DFT results

| Compound | Space group | Case | Functional | Conduction band minimum below the vacuum level [eV] |
|---|---|---|---|---|
| W₂InAgO₈ | P2/c, No. 13 | (010) surface plane, top layer 4 O, then AgIn, from the bulk band edges | r2SCAN | 3.88 |
| MnCaF₅ | C2/c, No. 15 | (102̄) surface plane, top layer F, then CaMnF₃, from the bulk band edges | HSE06 | 3.97 |
| Ca3SnSe4 | P4/mmm | (110) surface, 5.9 Å film | PBEsol | 2.55 |
| sulvanite-type VCu₃Te₄ | - | (110) surface plane, top layer half a plane of Cu₂Te₂, then CuVTe₂, from the bulk band edges | HSE06 | 3.59 |